Crystal; Space group; Functional; Remark; Undoped Seebeck coefficient with scattering by density of states (300 K) [μV/K]; Undoped Seebeck coefficient with scattering by density of states (600 K) [μV/K]; Undoped Seebeck coefficient with scattering by density of states (900 K) [μV/K]
CdHgSe₂; Pmn2₁; r²SCAN + SOC; The undoped crystal's own electrons and holes change the coefficient by 10 μV/K or more up to 10¹⁸ per cm³ at 300 K, up to 10¹⁹ at 600 K and up to 10²⁰ at 900 K, and the second set's often at heavier doping and lower temperature too. Those values, of which some even have their sign reversed, hang on the gap, and on giving electrons and holes the same relaxation time. r2SCAN usually makes a gap too narrow. HSE06 gives these bands a gap of 0.56 eV; -148; -73; -55